According to HSE06 hybrid DFT, CoZnP<sub>2</sub>O<sub>7</sub> (space group #14) has a calculated band gap of 4.90 eV.